Simulation summary

GGA-PBEsol predicts that IrRhAl (#47) has a cell volume of 49.25 Å³ and a number of formula units Z of 1.